Calculated properties

| formula | symmetry | system | theory | remark | result |
|---|---|---|---|---|---|
| In2Al2GaSb4As | Imm2 | - | DFT (PBEsol) | - | lowest zone-center optical phonon frequency (negative if imaginary) 38.55 1/cm |
| LaScPd3 | P21/c | - | r2SCAN meta-GGA | - | E_f -0.84 eV per atom |
| NaAgReCl6 | P-31c | - | r2SCAN+rVV10 | - | energy above the convex hull 22 meV atom⁻¹; atomisation energy per atom 3.38 eV per atom; theoretical density 4.18 g/cm3; formation energy with SOC -1.132 eV per atom |
| In2TeSe2 | C2/m | electrons | r2SCAN + SOC | The undoped crystal's own electrons and holes change the coefficient by 10 μV/K or more up to 10¹⁹ per cm³ at 900 K, and the second set's often at heavier doping and lower temperature too. Those values hang on the gap, and on giving electrons and holes the same relaxation time. r2SCAN usually makes a gap too narrow. HSE06 gives these bands a gap of 0.91 eV | thermopower at 900 K for a doping level of 1e+18 cm⁻³ -272 μV/K; thermopower at 900 K for a doping level of 1e+19 cm⁻³ -419 μV/K; thermopower at 900 K for a doping level of 1e+20 cm⁻³ -258 μV/K; thermopower at 900 K for a doping level of 1e+21 cm⁻³ -102 μV/K |
| CaMnBi2 | P4/nmm | - | r2SCAN+rVV10 | - | L* (CIELAB colour) 68; a* coordinate in CIELAB color space 0.00; CIELAB b* -6; CIELAB chroma 6 |
| BaSr5Si2O10 | Fmm2 | -2.4% (001) biaxial strain | r2SCAN meta-GGA | - | mean atomic volume 14.4 Å³ per atom |
| MgPd3O6 | Cmmm | - | HSE06 hybrid DFT | - | calculated band gap 1.34 eV |
| Ba2Mg(BO3)2 | R-3m | F on O's site | r2SCAN with HSE06 band edges | - | trap level Et − Ev (+/-) 4.15 eV; trap depth Ec − Et (+/-) 2.46 eV |
| ordered CdTe0.5Se0.5 | I-42d | - | r2SCAN+rVV10 | - | rigidity modulus 14 GPa; Young's modulus E 38 GPa |
| In6TeO12 | R-3 | Te vacancy | HSE06 hybrid DFT | further charges may be stable | trap level Et − Ev (4+/3+) 1.12 eV; trap depth Ec − Et (4+/3+) 1.75 eV; trap level Et − Ev (3+/0) 1.81 eV; trap depth Ec − Et (3+/0) 1.06 eV; acceptor ionization energy (0/-) 2.07 eV; trap depth Ec − Et (0/-) 0.80 eV |
| Sr3Se2I2 | C2/m | - | r2SCAN+rVV10 | - | energy above the convex hull 61 meV atom⁻¹; atomisation energy per atom 4.16 eV per atom; theoretical density 4.25 g/cm3; formation energy with SOC -2.128 eV per atom |
| Fe2Nb2O7 | C2/m | - | r2SCAN+U | - | conduction-band density-of-states effective mass 2.4 m_e; electron effective density of states (Nc) at 300 K 9.2e+19 cm^-3; gap to the next-higher conduction band in the same spin channel 0.18 eV; hole mass 15 m_e; hole DOS effective mass 13 m_e; Nv at 300 K 1.2e+21 cm^-3 |
| Zr2CoNiIr2Al2 | P-4m2 | - | r2SCAN meta-GGA | - | magnetic moment 0.00 μB per atom |
| indium antimonide-IV | Cmcm | under uniaxial strain of -1.2% in the [100] direction | DFT (PBEsol) | - | lowest zone-center optical phonon frequency (negative if imaginary) 16.84 1/cm |
| Sc8AsSe4S3 | R-3m | - | r2SCAN meta-GGA | - | Vzz(As) -0.48 ×10²¹ V/m²; EFG asymmetry parameter η at the As site 0.00; absolute value of eQV_zz/h at the arsenic nucleus 3.63 MHz; max. NQR freq. (As) 1.81 MHz; Vzz(S) 0.58 ×10²¹ V/m²; EFG asymmetry parameter η at the S site 0.19 |
| FeCoPd3 | P21/m | - | r2SCAN meta-GGA | - | Fe 3d electron count per atom (filled states) 6.4; centroid of the occupied Fe 3d PDOS (EF = 0) -3.65 eV; Co 3d electron count per atom (filled states) 7.7; centroid of the occupied Co 3d PDOS (EF = 0) -2.60 eV; Pd 4d electron count per atom (filled states) 9.3; centroid of the occupied Pd 4d PDOS (EF = 0) -3.23 eV |